DFT results

ZnHfN2 [R-3m] was studied in r²SCAN, where its energy above hull equals 99 meV/atom, its cohesive energy equals 5.43 eV/atom, its density equals 8.19 g/cm³ and its formation energy with spin-orbit coupling equals -1.073 eV/atom. Within r2SCAN+U, Mn2(BO3)F [Pnma] is found to have an energy above hull of 0.0 meV/atom and a density of 4.04 g/cm³.